Simulation summary

In the lab, undoped Bi4Ge3O12 (eulytite, I-43d) shows a band gap of 4.1 eV (298 K, approximate value). Within r²SCAN+D3(BJ)-ATM, Ti substituting for Bi in Bi4Ge3O12 (I-43d) (1 in 8) (remark: doubtful) is found to have a computed largest gap near E_F of 2.537 eV.